band alignment in G0W0 (on r²SCAN's bands) predicts that a (001)-oriented Sr<sub>4</sub>Hf<sub>3</sub>O<sub>10</sub> surface (space group No. 139) has a surface ionisation energy by G0W0 at the most stable face of 5.98 eV and a surface electron affinity by G0W0 at the most stable face of -0.03 eV.